Task: estimate the strained cells' stresses (r2SCAN) result for CuBe2BS4 in Pmn21 (temperature: 300, bands: hse06, carriers: holes, doping: 19).
Answer: longitudinal modulus, as AMSET was given it 200 GPa